Within r²SCAN, LiN2 [P63/mmc] is found to have an electric field gradient Vzz at the N site of -4.60 10²¹ V/m², an EFG asymmetry parameter η at N of 0.00 and a highest ¹⁴N NQR frequency of 1.705 MHz.